Computed values

r2SCAN+U run on LiMn2O4 (lithium manganese(III,IV) oxide) (P2_13), element: Li finished: mean binding energy of the Li = 4.85 eV, mean voltage for removing all the Li = 4.85 V, swelling with the Li, against the emptied crystal = 5.2 %, energy above rivals with all the Li removed = 231 meV per atom